Calculated properties

- LaAlN2 [P3121]: HSE unit cell volume 174.0 Å³, number of atoms in the cell 12
- monoclinic ordered As₂S₁.₅Te₁.₅ [C2/m]: PBE+D3(BJ) unit cell volume 480.7 Å³, number of atoms in the cell 20
- monoclinic La₃Y₃InGa₂Ge₃ [C2]: GGA-PBEsol unit cell volume (24 atoms) 606.6 Å³
- tetragonal Mg₂SeTe [P4/mmm]: GGA-PBEsol unit cell volume 92.51 Å³, number of formula units Z 1
- Rh5CuAl6 [Cmmm]: SevenNet-l3i5 (machine-learned potential) unit cell volume (Z = 2) 325.4 Å³
- orthorhombic C₁₀H₄F₂O₂Se [Pnma]: rVV10 unit cell volume (76 atoms) 863.6 Å³
- hexagonal CsNiGeO₄ [P6₃]: PBE+U unit cell volume (14 atoms) 253.0 Å³
- monoclinic FrBaTaS₄ [P2₁/m]: r²SCAN+rVV10 unit cell volume (Z = 2) 452.2 Å³
- cubic Y₄O [Pm3̄m]: r²SCAN+D3(BJ) unit cell volume (5 atoms) 120.3 Å³, volume per atom 24.05 Å³
- chalcopyrite LiInS₂ [I4̄2d]: r²SCAN+rVV10 unit cell volume 359.4 Å³, number of atoms in the cell 16, volume per atom 22.46 Å³
- trigonal GeBiSe₃ [P3̄1m]: optB88-vdW unit cell volume 291.5 Å³, number of formula units Z 2
- rhombohedral CaW₂O₇ [R3̄m]: GGA-PBE unit cell volume (hexagonal axes) 769.2 Å³, number of atoms in the cell 30